Simulation summary

r2SCAN meta-GGA predicts that Pa2O2Se in P-3m1 has a Pa 6d orbital occupancy per atom of 1.9, a centroid of the occupied Pa 6d PDOS (E_F = 0) of -5.01 eV, a Pa 5f orbital occupancy per atom of 1.9, a centroid of the occupied Pa 5f PDOS (E_F = 0) of -1.70 eV, an O 2p orbital occupancy per atom of 4.5 and a centroid of the occupied O 2p PDOS (E_F = 0) of -6.78 eV. r2SCAN+SOC predicts that GaCuGeS4 in I-4 has an energy separation of the spin-split valence bands of 0.00 meV, a spin-splitting parameter α of the valence band of 0.07 eV Å and a spin splitting Δ_CB of 0.00 meV. r2SCAN meta-GGA predicts that Ru3Ta in P-6m2 has a Ta 5d orbital occupancy per atom of 4.0, a centroid of the occupied Ta 5d PDOS (E_F = 0) of -2.55 eV, a Ru 4d orbital occupancy per atom of 7.2 and a centroid of the occupied Ru 4d PDOS (E_F = 0) of -3.08 eV. r2SCAN meta-GGA predicts that Hf3La4O12 in P-1 has an enthalpy of formation of -3.74 eV atom⁻¹. r2SCAN meta-GGA gives Cu2Hf4O in Fd-3m a magnetisation μ_0M of 0.12 T and a spin polarization P at the Fermi energy of -6 %. r2SCAN meta-GGA gives ZrNi2Ga on Si(111) a specific interface energy γ_i of -0.32 J/m^2. r2SCAN meta-GGA predicts that Ce4LiGe4 in Pnma has an enthalpy of formation of -0.84 eV atom⁻¹. r2SCAN+SOC gives hole carriers in Ca2BaO3 in P-3m1 a Seebeck coefficient at 900 K and a carrier concentration of 1e+18 cm⁻³ of 855 μV K⁻¹, a Seebeck coefficient at 900 K and a carrier concentration of 1e+19 cm⁻³ of 656 μV K⁻¹, a Seebeck coefficient at 900 K and a carrier concentration of 1e+20 cm⁻³ of 459 μV K⁻¹ and a Seebeck coefficient at 900 K and a carrier concentration of 1e+21 cm⁻³ of 269 μV K⁻¹. r2SCAN meta-GGA gives AlSc3GeO8 in Cm a static ε_r of 13.7. r2SCAN+rVV10 predicts that Sb2S3 in P2_1/c has a distance to the convex hull of 34 meV per atom, a cohesive energy (E_coh) of 3.25 eV atom⁻¹, a mass per unit volume of 4.32 g cm⁻³ and a formation energy with SOC of -0.277 eV atom⁻¹. Experimentally, Sb2S3 (Pnma) has a cohesive energy of 3.12 eV per atom (heats of formation) and a formation enthalpy of -157.7 kJ/mol, or -0.3269 eV/atom (298 K). Experimentally, Sb2S3 (orthorhombic, Pnma) has a density of 4.61 g/cm³ (single crystal, 293 K). GGA-PBEsol gives Co2ZrGe3 in I4/mmm (-3% biaxial strain in the (001) plane, other dimensions held) an electronic density of states near the Fermi level (within about 0.4 eV) of 0.618 states/eV per atom, an energy relative to the unstrained structure of 30.30 meV per atom and a mean in-plane stress σ_∥ (positive = tensile) of -11.25 GPa. r2SCAN+rVV10 gives YGa2(0001)/CdCN2(01-12) (remark: this method failed a lab check: work of separation) a work of separation (WoS) of 2.44 J/m^2. G0W0@HSE06 predicts that HfNiCu2O6 in R3 (start: HSE06) has a HSE06+G0W0 band gap of 2.13 eV, a minimum spin-conserving direct band gap (HSE06+G0W0) of 2.27 eV and an exchange splitting of the valence band maximum from G0W0 on top of HSE06 of 0.10 eV. r2SCAN+rVV10 predicts that InGeAsS in P3m1 (at 600 K) has a v_median of heat carriers along the axis of largest κ of 1.8 km/s and a median lifetime of heat-carrying phonons along the direction of highest thermal conductivity of 13 ps. r2SCAN meta-GGA gives GaCuCaSr in Amm2 an electric field gradient V_zz at Sr of -2.68 ×10²¹ V/m², a quadrupole asymmetry parameter for strontium of 0.28, an abs(C_Q) for Sr of 19.7 MHz, a position of the highest-frequency peak in the strontium NQR spectrum of 3.27 MHz, an electric field gradient V_zz at Ca of 1.60 ×10²¹ V/m² and a quadrupole asymmetry parameter for calcium of 0.83. SCAN+rVV10 gives Mo2Al2RuC5 in R3m a computed bandgap of 0.00 eV.